First-principles data

| crystal | symmetry | theory | electron effective mass [m₀] |
|---|---|---|---|
| CaTlSeCl | R3m | DFT-LDA | 1.17 |